Calculated properties

Calculations on RbPt2CdIn (I-4m2) with DFT (r2SCAN) yield a volume of the conventional unit cell (10 atoms) of 241.5 Å³. With PET-OMat-S (machine-learned potential), we obtain for the Yb-Fe compound YbFe2 (P63/mmc) a volume of the conventional unit cell of 183.2 Å³, a number of atoms in the cell of 12 and a volume per atom of 15.27 Å³. With r²SCAN+rVV10, we obtain for Nb2O3I4 (C2) a volume of the conventional unit cell of 977.0 Å³, a number of formula units Z of 4 and a volume per atom of 27.14 Å³. Calculations on LiO (lithium oxide) (P-6m2) with MACE-MPA-0+D3(BJ) (machine-learned potential) yield a volume of the conventional unit cell (4 atoms) of 33.70 Å³. Calculations on Zr3SnCGe3 (P3m1) with PET-OMAD-S (machine-learned potential) yield a volume of the conventional unit cell (8 atoms) of 162.2 Å³. Calculations on TiSe3 (titanium selenide) (P21/m) with r²SCAN+rVV10 yield a volume of the conventional unit cell of 174.0 Å³ and a number of formula units Z of 2. With DFT (PBE), we obtain for W2Ti2CN (Imm2) a volume of the conventional unit cell of 151.4 Å³ and a number of atoms in the cell of 12. Calculations on CdO (cadmium oxide) (P63mc) with LDA+U yield a volume of the conventional unit cell of 315.2 Å³, a number of formula units Z of 10 and a volume per atom of 15.76 Å³. Calculations on Ga4Al3PAs6 (R3m) with GFN1-xTB (tight binding) yield a volume of the conventional unit cell (hexagonal axes) of 958.1 Å³ and a number of atoms in the cell of 42. With DFT (r2SCAN), we obtain for the Ta-Cu-Al compound Ta3CuAl2 (P2/m) a volume of the conventional unit cell of 95.76 Å³ and a number of atoms in the cell of 6. With DFT (PBEsol), we obtain for the Sc-Y-Ag compound ScY3Ag2 (P4/mmm) a volume of the conventional unit cell (6 atoms) of 147.0 Å³. With vdW-DF-cx, we obtain for fluorite-type CoSi2 (Fm-3m) a volume of the conventional unit cell of 153.7 Å³, a number of formula units Z of 4 and a volume per atom of 12.81 Å³. Calculations on Nd4Ti3O12 (neodymium titanium oxide) (R-3) with DFT (r2SCAN) yield a volume of the conventional unit cell (hexagonal axes) of 679.4 Å³, a number of formula units Z of 3 and a volume per atom of 11.92 Å³. Calculations on BaHfBi2O8 (barium hafnium bismuth oxide) (C2/m) with MACE-MPA-0 (machine-learned potential) yield a volume of the conventional unit cell (24 atoms) of 398.4 Å³ and a volume per atom of 16.60 Å³. Calculations on TiNiGe (titanium nickel germanide) (P-62m) with MACE-MPA-0 (machine-learned potential) yield a volume of the conventional unit cell (9 atoms) of 125.8 Å³. Calculations on Hf2BeSi (hafnium beryllium silicide) (Amm2) with DFT (r2SCAN) yield a volume of the conventional unit cell (8 atoms) of 129.8 Å³. With MACE-MPA-0 (machine-learned potential), we obtain for MnCr2CuN (P4/mmm) a volume of the conventional unit cell (5 atoms) of 54.57 Å³ and a volume per atom of 10.91 Å³. Calculations on the Nb-Ir-Zn compound NbIrZn (P-62m) with DFT (PBEsol) yield a volume of the conventional unit cell (Z = 3) of 134.6 Å³. With DFT (r2SCAN), we obtain for Sc9In2Ga (P4/mmm) a volume of the conventional unit cell (12 atoms) of 270.0 Å³. With DFT (r2SCAN), we obtain for the Tc-Co-Ir compound Tc6CoIr3 (P21/m) a volume of the conventional unit cell (Z = 2) of 276.0 Å³. Calculations on NbN (niobium nitride) (P63mc) with DFT (PBEsol) yield a volume of the conventional unit cell of 51.18 Å³ and a number of atoms in the cell of 4. With hybrid DFT (HSE06), we obtain for SrCaO6 (C2) a volume of the conventional unit cell of 214.0 Å³ and a number of formula units Z of 2. With hybrid DFT (HSE06), we obtain for the Ti-Rh compound TiRh4 (I4/mmm) a volume of the conventional unit cell of 139.7 Å³, a number of atoms in the cell of 10 and a volume per atom of 13.97 Å³. Calculations on the Ag-Cu-In-Sn compound Ag2CuIn3Sn2 (Pm) with PET-OMAD-S (machine-learned potential) yield a volume of the conventional unit cell of 174.1 Å³ and a number of atoms in the cell of 8. With DFT (r2SCAN), we obtain for the Ta-Nb-Ir compound TaNb12Ir3 (Pmmm) a volume of the conventional unit cell (16 atoms) of 278.1 Å³. Calculations on L10 PtCo with DFT (PBE) yield a volume of the conventional unit cell (2 atoms) of 27.08 Å³. Calculations on ZrNb2CN2 (P3m1) with PET-OMat-S (machine-learned potential) yield a volume of the conventional unit cell of 69.54 Å³, a number of atoms in the cell of 6 and a volume per atom of 11.59 Å³. Calculations on the Fe-Co-Cu compound Fe3Co2Cu7 (P-4m2) with MACE-MPA-0 (machine-learned potential) yield a volume of the conventional unit cell (Z = 1) of 143.3 Å³ and a volume per atom of 11.94 Å³. Calculations on Ir4Sb4Se3S (R3) with hybrid DFT (HSE06) yield a volume of the conventional unit cell (hexagonal axes, 36 atoms) of 699.3 Å³. With rev-vdW-DF2, we obtain for Ti3In (P4/mmm) a volume of the conventional unit cell of 71.52 Å³ and a number of atoms in the cell of 4. With DFT (PBEsol), we obtain for the Ni-Al-Sn compound Ni9AlSn2 (P4/mmm) a volume of the conventional unit cell of 143.1 Å³ and a number of atoms in the cell of 12. Calculations on TiTa2N3 (titanium tantalum nitride) (I4/mmm) with PET-MAD-S 1.6 (machine-learned potential) yield a volume of the conventional unit cell of 124.8 Å³, a number of atoms in the cell of 12 and a volume per atom of 10.40 Å³.